Calculated properties

We ran r²SCAN on Zr3NiIrPdAl3 [P-6, hexagonal] and found that its states at Fermi level with spin-orbit coupling is 0.33 per eV per atom.
When VCuZn3 [C2/m] is calculated with r²SCAN, the largest spin moment within a sphere is 1.37 μB.
When Sr2FeN2 [P-1] is calculated with r²SCAN, the density is 4.65 g/cm³, the energy above competing phases is 12 meV/atom and the cohesive energy is 4.31 eV/atom.
We ran r²SCAN+rVV10 on Sr2Pd4InBi3 [P-4m2, tetragonal] and found that its states at Fermi level with spin-orbit coupling is 0.51 per eV per atom.
We ran r²SCAN on Ni3Pt4Al [I4/mmm, tetragonal] and found that its bulk modulus is 222 GPa.
We ran r²SCAN on Ag6ZnSn [P-1, triclinic] and found that its plasma frequency is 5.93 eV, its rms Fermi velocity is 9.88 ×10⁵ m/s, its resistivity times mean free path is 14.6 ×10⁻¹⁶ Ω m², its lowest plasma frequency is 5.76 eV, its highest plasma frequency is 6.05 eV and its resistivity times mean free path along best axis is 14.0 ×10⁻¹⁶ Ω m².
We ran r²SCAN+U on Na3CoIn3O8 [R-3m, rhombohedral] and found that its electrons per atom (filled shells, O 2p) is 5.0 and its band centre from the valence band top (filled shells, O 2p) is -1.95 eV.
When an Ag2BaSnSe4(001) (I222)/Ga2O3(01-12) (R-3c) stack is calculated with r²SCAN+rVV10, the work of separation is 0.84 J/m², the shortest distance across is 2.19 Å and the interface dipole is 0.42 eV.
We ran GGA-PBEsol on CaTi4Sn3O12 [P-1] and found that its bulk modulus is 56 GPa.
We ran r²SCAN on Ti3Co13 [P-6m2] (remark: doubtful) and found that its density of states within about 0.4 eV of the Fermi level is 0.750 states/eV per atom, its spin polarisation near the Fermi level is -69.63 % and its largest spin moment on one atom is 1.896 μB.
When zinc orthoborate [P-1, triclinic] is calculated with r²SCAN, the density is 4.19 g/cm³, the energy above competing phases is 25 meV/atom and the cohesive energy is 5.16 eV/atom.
When NaLi4Pa3Se8 [R-3m, rhombohedral] is calculated with r²SCAN, the mean Bader basin volume (Na) is 8.9 Å³, the mean Bader basin volume (Li) is 4.1 Å³, the mean Bader basin volume (Pa) is 21.5 Å³ and the mean Bader basin volume (Se) is 36.4 Å³.